DFT results

- CrP4 in C2/c: DFT (PBE) local spin moment on Cr 0.00 μB
- spinel ZnCr2S4 in Fd-3m: BEEF-vdW local spin moment on Cr 2.77 μB
- CrF2 in P21/c: DFT (r2SCAN) local spin moment on Cr 3.09 μB [expt.: ordered moment = 3.96 μB (distorted rutile, for Cr)]